First-principles data

According to r²SCAN+rVV10, NpThCa$_2$As$_4$ (P2/m) has a cell volume (8 atoms) of 212.3 Å³ and a volume per atom of 26.54 Å³.

At the r²SCAN+rVV10 level, GaHo$_3$Te$_2$ (Immm) shows a cell volume (12 atoms) of 327.1 Å³ and a volume per atom of 27.26 Å³.

According to r²SCAN+U, double perovskite MnMgLa$_2$O$_6$ has a cell volume of 234.0 Å³ and a number of atoms in the cell of 20.

At the PBEsol level, SiCO$_4$ (C222$_1$) shows a cell volume of 243.8 Å³ and a number of atoms in the cell of 24.

According to PBEsol, HgWO$_4$ (mercury tungstate) (I4$_1$/a) has a cell volume (Z = 4) of 310.3 Å³ and a volume per atom of 12.93 Å³.

According to r2SCAN, AlAuNd (Pnma) has a cell volume (12 atoms) of 266.4 Å³.

At the r²SCAN+rVV10 level, GeSi$_2$P$_4$ (P$\bar{1}$) shows a cell volume of 1176 Å³ and a number of formula units Z of 10.

According to r2SCAN, Co$_5$Fe$_{11}$ (P4/mmm) has a cell volume (16 atoms) of 183.0 Å³.

According to r2SCAN, Cu$_3$Co$_3$Mo$_4$ (P3m1) has a cell volume of 133.8 Å³ and a number of atoms in the cell of 10.

According to PBE, LiTaO$_3$ (lithium tantalate) (Cmcm) has a cell volume (20 atoms) of 291.2 Å³.

At the r2SCAN level, RhCrHf$_2$ (P4/mmm) shows a cell volume (4 atoms) of 67.64 Å³.

According to r2SCAN, WBaAs$_3$ (C2/m) has a cell volume of 580.6 Å³ and a number of formula units Z of 4.

According to HSE06, Co$_3$Nb$_4$ (P6/mmm) has a cell volume (7 atoms) of 99.47 Å³.

According to PET-OMat-S (machine-learned potential), D023 titanium trialuminide (I4/mmm) has a cell volume (Z = 4) of 252.9 Å³.

At the rVV10 level, GaGe2SbSe5 (P3m1) shows a cell volume (9 atoms) of 227.6 Å³.

At the LDA level, CoTe$_2$ (cobalt ditelluride) (Pnnm) shows a cell volume of 122.8 Å³ and a number of formula units Z of 2.